Simulation summary

According to GGA-PBEsol, the Cd_Ga defect in tetragonal ordered CaIn0.5Ga0.5N in P4mm (1 in every 4 substituted) (remark: doubtful) has a substitution energy of 1.06 eV.
At the r²SCAN level, the Ge_Sn defect in A15 V3Sn in Pm-3n (1 in every 8 substituted) shows a substitution energy of -1.05 eV.
According to GGA-PBEsol, the Ga_Be defect in rhombohedral K2SrBe2F8 in R-3m (1 in every 8 substituted) has a substitution energy of 5.05 eV.
At the WC level, the Cl_O defect (site 2 of 3) in monoclinic WPO5 in C2/c (1 in every 20 substituted) (remark: doubtful: it includes the strain energy of another functional's geometry) shows a substitution energy of 3.31 eV.
According to HSE06, Mn substituting for Ti (3-fold site) in WTiC2 in P31m (1 in 9) (remark: doubtful: the cell isn't fully relaxed) has a substitution energy of 3.11 eV.
At the PET-OMat-S+D3(BJ) (machine-learned potential) level, Sn substituting for Ga (4-fold site) in KGa3 in F222 (1 in 18) shows a substitution energy of 0.31 eV.
According to AM05, the Bi_Sn defect in tetragonal Ag2CuSnS4 in I-4 (1 in every 4 substituted) (remark: doubtful: it includes the strain energy of another functional's geometry) has a substitution energy of 1.02 eV.
According to r²SCAN, the Pt_Zn defect in ilmenite-type ZnGeO3 in R-3 (1 in every 8 substituted) has a substitution energy of 4.98 eV.
According to AM05, the B_C defect (6-fold site) in orthorhombic CsC in Pnma (1 in every 16 substituted) (remark: doubtful: it includes the strain energy of another functional's geometry) has a substitution energy of 1.99 eV.
According to GGA-PBEsol, the Sb_Si defect in trigonal Y3Ag3Si2Ge in P31m (1 in every 6 substituted) has a substitution energy of -0.07 eV.
According to AM05, the Ge_Si defect in hexagonal CaNi3Si2 in P6/mmm (1 in every 12 substituted) (remark: doubtful: it includes the strain energy of another functional's geometry) has a substitution energy of 0.53 eV.
At the GGA-PBEsol level, Ag substituting for Au in Pt3Au in Cmmm (1 in 8) shows a substitution energy of -0.19 eV.
At the PET-MAD-S 1.6 (machine-learned potential) level, the Sn_Mg defect (4-fold site) in orthorhombic Ba2Mg3In4Al in C222 (1 in every 9 substituted) shows a substitution energy of -0.11 eV.
According to SCAN+rVV10, Ta substituting for Ca in CaGe2O5 in P-1 (1 in 4) (remark: doubtful: it includes the strain energy of another functional's geometry) has a substitution energy of 5.25 eV.
According to r²SCAN, the Zr_Sc defect in cubic Sc2RuNi in Fm-3m (1 in every 16 substituted) has a substitution energy of -0.01 eV.
At the r²SCAN level, Hf substituting for Ca in CaY2Al9 in R-3m (1 in 4) shows a substitution energy of 1.15 eV.
According to SCAN+rVV10, the Hg_In defect (site 1 of 2) in rhombohedral In2PbBr6 in R3 (1 in every 8 substituted) (remark: doubtful: it includes the strain energy of another functional's geometry) has a substitution energy of 2.67 eV.
At the HSE06 level, Zr substituting for Ag in hcp Ag in P63/mmc (1 in 36) (remark: doubtful: it includes the strain energy of another functional's geometry) shows a substitution energy of 0.57 eV.
According to OFR2, the S_O defect in hexagonal RuO3 in P6322 (1 in every 18 substituted) (remark: doubtful: it includes the strain energy of another functional's geometry) has a substitution energy of 0.86 eV.
At the LDA level, B substituting for O in Zr6NO in P-31c (1 in 4) (remark: doubtful: it includes the strain energy of another functional's geometry) shows a substitution energy of 6.10 eV.
At the r2SCAN+rVV10 level, the Pt_Ir defect in hexagonal Mo2Ir3Rh3 in P-6m2 (1 in every 9 substituted) shows a substitution energy of 0.20 eV.
According to r²SCAN, the B_Ga defect (site 2 of 4) in orthorhombic InGa4AlP6 in Pmm2 (1 in every 8 substituted) has a substitution energy of 1.36 eV.
At the HSE06 level, Rb substituting for K in KIBr6 in C2/m (1 in 4) shows a substitution energy of -0.09 eV.
According to r²SCAN, Cs substituting for Ba in BaYAgTe3 in Cmcm (1 in 6) has a substitution energy of 2.38 eV.
According to r²SCAN, Zr substituting for Cu in CuInTe2 in I-42d (1 in 8) (remark: doubtful) has a substitution energy of 0.66 eV.
According to rev-vdW-DF2, the Zr_Ta defect in trigonal TaWGe in P31m (1 in every 9 substituted) (remark: doubtful: it includes the strain energy of another functional's geometry) has a substitution energy of -0.78 eV.
At the GGA-PBEsol level, the Sn_Ga defect (5-fold site) in rhombohedral Ga2O3 in R3m (1 in every 14 substituted) (remark: doubtful: two programs disagree under PBEsol) shows a substitution energy of 2.71 eV.
At the SevenNet-l3i5 (machine-learned potential) level, the Ni_Ga defect in tetragonal CuHg2GaSe4 in I-4 (1 in every 5 substituted) shows a substitution energy of 1.72 eV.
According to TM, the Au_Pd defect in trigonal LuPdAs in P31m (1 in every 9 substituted) (remark: doubtful: it includes the strain energy of another functional's geometry) has a substitution energy of 1.16 eV.
At the optB88-vdW level, I substituting for Se in TiSe in P-6m2 (1 in 18) (remark: doubtful: it includes the strain energy of another functional's geometry) shows a substitution energy of 2.17 eV.
According to GGA-PBEsol, the Br_Se defect in chalcopyrite AgGaSe2 (1 in every 16 substituted) has a substitution energy of 0.78 eV.
At the MACE-MPA-0 (machine-learned potential) level, the S_Se defect in tetragonal Al2GeSe in I-42d (1 in every 10 substituted) shows a substitution energy of -0.30 eV.